First-principles data

Within DFT (PBEsol), AlB3P2Bi2 in Cmm2 is found to have a volume of the conventional unit cell (16 atoms) of 283.0 Å³ and a volume per atom of 17.69 Å³.
rhombohedral Ca<sub>4</sub>Pt<sub>3</sub>Ag in R-3m was studied in DFT (r2SCAN), where its volume of the conventional unit cell (hexagonal axes) equals 520.3 Å³ and its number of formula units Z equals 3.
Within r2SCAN+SOC, orthorhombic ordered Sr<sub>0.5</sub>Ca<sub>0.5</sub>PdP in Pmm2 is found to have a volume of the conventional unit cell (6 atoms) of 125.9 Å³.
Within DFT (PBE), Pb3SiGe4 in P-43m is found to have a volume of the conventional unit cell of 239.9 Å³, a number of atoms in the cell of 8 and a volume per atom of 29.98 Å³.
antifluorite lithium selenide was studied in BLYP, where its volume of the conventional unit cell equals 224.0 Å³ and its number of atoms in the cell equals 12.
Within B3PW91, Mg3Cd2HgS6 in P3m1 is found to have a volume of the conventional unit cell (12 atoms) of 292.3 Å³.
orthorhombic SrCdGeS<sub>4</sub> in Ama2 was studied in r2SCAN+rVV10, where its volume of the conventional unit cell equals 680.1 Å³ and its number of formula units Z equals 4.
Within DFT (r2SCAN), rhombohedral La<sub>4</sub>AsTe<sub>3</sub> in R-3m is found to have a volume of the conventional unit cell (hexagonal axes) of 792.6 Å³ and a number of formula units Z of 3.
tetragonal MoV<sub>2</sub> in I4<sub>1</sub>/amd was studied in DFT (r2SCAN), where its volume of the conventional unit cell equals 169.8 Å³, its number of atoms in the cell equals 12 and its volume per atom equals 14.15 Å³.
rhombohedral BPH<sub>3</sub>F<sub>5</sub> in R3m was studied in r2SCAN+D4, where its volume of the conventional unit cell (hexagonal axes, 30 atoms) equals 330.3 Å³.
hexagonal GdGaGe in P-6m2 was studied in MACE-MPA-0 (machine-learned potential), where its volume of the conventional unit cell (3 atoms) equals 63.60 Å³.
Within HSEsol, cubic CsSnCl3 in Pm-3m is found to have a volume of the conventional unit cell of 168.2 Å³ and a number of formula units Z of 1.
cubic BaSrInNbO<sub>6</sub> in F-43m was studied in DFT (r2SCAN), where its volume of the conventional unit cell (Z = 4) equals 560.4 Å³ and its volume per atom equals 14.01 Å³.
Within DFT (r2SCAN), pyrite platinum diphosphide is found to have a volume of the conventional unit cell (Z = 4) of 187.4 Å³.
Within rev-vdW-DF2, rhombohedral PbSiBiSb in R3m is found to have a volume of the conventional unit cell (hexagonal axes) of 377.3 Å³ and a number of atoms in the cell of 12.
Within DFT (PBEsol), rhombohedral In<sub>2</sub>NAs in R3m is found to have a volume of the conventional unit cell (hexagonal axes, Z = 3) of 254.4 Å³.
tetragonal copper iron sulfide (CuFeS<sub>2</sub>) in I-42d was studied in DFT (r2SCAN) (remark: not the ground state; doubtful), where its volume of the conventional unit cell (Z = 4) equals 260.1 Å³.
orthorhombic CsGdCdSe<sub>3</sub> in Cmcm was studied in DFT (PBEsol), where its volume of the conventional unit cell equals 744.0 Å³ and its number of atoms in the cell equals 24.
monoclinic BeV<sub>2</sub>O<sub>4</sub> in P2<sub>1</sub>/c was studied in r2SCAN+U, where its volume of the conventional unit cell (Z = 4) equals 263.8 Å³ and its volume per atom equals 9.420 Å³.
Li4CuBr5 in R3m was studied in PET-MAD-S 1.6 (machine-learned potential), where its volume of the conventional unit cell (hexagonal axes) equals 727.0 Å³, its number of atoms in the cell equals 30 and its volume per atom equals 24.23 Å³.
kesterite Cu<sub>2</sub>HgSnSe<sub>4</sub> was studied in DFT (PBEsol), where its volume of the conventional unit cell equals 388.2 Å³ and its number of atoms in the cell equals 16.
Within PET-OMAD-S (machine-learned potential), VAsP in C2/m is found to have a volume of the conventional unit cell (12 atoms) of 174.8 Å³.
monoclinic In<sub>2</sub>AlAsSb<sub>2</sub> in C2/m was studied in DFT (PBE), where its volume of the conventional unit cell (Z = 4) equals 649.3 Å³.
Within HISS, tetragonal Pt<sub>8</sub>Cu in I4/mmm is found to have a volume of the conventional unit cell (18 atoms) of 264.0 Å³ and a volume per atom of 14.66 Å³.